Computed values

Al2SeS (P63mc) by PBE+D3(BJ) => cell volume V 183.6 Å³, number of atoms in the cell 8, volume per atom 22.94 Å³